CsBeF3 (Cmc21) was studied in HSE06, where its theoretical band-gap energy equals 8.91 eV.

Within r2SCAN+rVV10, La2Au2Cd (P4/mbm) is found to have a net magnetic moment μ of 0.00 μ_B/atom.

Within LDA, Na1 Zn2 (#227) is found to have a lowest Γ-point phonon frequency excluding acoustic modes (imaginary reported as negative) of 105.0 cm⁻¹.

Within PBEsol+DMFT at 600 K, scacchite (MnCl$_{2}$) (double counting: following, kelvin: 600) is found to have a proportion of states on the magnetic ions at the poorer edge of the DMFT band gap, defined as 0 if the gap is absent or set by a broad band of 60 % and a mean persistent Mn moment (DMFT) of 4.9 Bohr magnetons.

Al1 N3 Sc2 (#164) (+2% biaxial strain in the (10-10) plane) was studied in PBEsol, where its lowest Γ-point phonon frequency excluding acoustic modes (imaginary reported as negative) equals 165.2 cm⁻¹, its orientation-averaged phonon thermal conductivity at 300 K equals 14.75 W m-1 K-1, its in-plane (⊥ c) lattice thermal conductivity at 300 K equals 15.27 W m-1 K-1, its c-axis κ$_{lat}$ at 300 K equals 13.70 W m-1 K-1 and its directionally averaged lattice thermal conductivity at 300 K without isotope scattering equals 14.75 W m-1 K-1.

Bi5SbO8(PO4)2 (P2) was studied in r2SCAN+rVV10, where its cell volume per atom equals 13.0 Å³ per atom.

Within r2SCAN+rVV10, Cu1 Ni1 S6 (#10) is found to have a decomposition energy (negative if stable) of 51 meV atom⁻¹.

Mg2 O6 Si1 Sn1 (#146) was studied in PBEsol0, where its theoretical minimum direct energy gap equals 5.822 eV.

Ca2 Rh3 Ru1 (#166) was studied in r2SCAN+rVV10, where its net magnetic moment μ equals 0.29 μ_B/atom.

GaP with Be impurities at 10^15.4 cm⁻³, grown at 600 °C under conditions corresponding to 0.7 on a scale from anion-poor (0) to anion-rich (1) was studied in VASP (PBEsol), where its base-10 logarithm of the hole concentration per cm³ equals 15.40, its log10 of the solid solubility limit in atoms/cm³ equals 19.29 and its thermodynamic supersaturation equals -1.09 eV.

Within HSE06, Ba7 Ga2 O24 P6 (#146) is found to have a theoretical E$_{g}$^dir of 6.44 eV.

Ag (-3% biaxial strain in the (001) plane) was studied in PW91, where its theoretical band-gap energy equals 0.00 eV. When unstrained Ag (Fm-3m) is measured, the band gap is 0 eV (a metal, no gap).